Cu$_4$HfY$_2$Ge$_4$ (Immm, no. 71)
functional: DFT-r2SCAN
average energy of a set of vacancies: 1.01 eV

CoScSi (P-62m, no. 189)
functional: DFT-r2SCAN
average energy of a set of vacancies: 2.08 eV

Ni$_7$Ge$_3$ (C2/m, no. 12)
functional: DFT-r2SCAN
average energy of a set of vacancies: 0.54 eV

Al$_3$Cu$_2$Na (P6/mmm, no. 191)
functional: DFT-r2SCAN
average energy of a set of vacancies: 1.03 eV

Pd$_{21}$Mn$_{11}$ (P4/mmm, no. 123)
functional: DFT-r2SCAN
average energy of a set of vacancies: 1.22 eV

Sr2LaCu2ZnSi3 (Cmcm)
functional: DFT (LDA)
average energy of a set of vacancies: 2.02 eV

D022 Ni$_3$Nb
functional: DFT-r2SCAN
average energy of a set of vacancies: 1.73 eV

UAlGe2 (P4/mmm)
functional: DFT-r2SCAN
average energy of a set of vacancies: 1.22 eV